First-principles data

| Compound | Symmetry | Functional | Unit cell volume [Å³] | Number of atoms in the cell |
|---|---|---|---|---|
| trigonal Ir3TiMg2 | P-3m1 | DFT (r2SCAN) | 87.66 | 6 |
| tetragonal TlCuS2 | P-4m2 | DFT (r2SCAN) | 89.17 | 4 |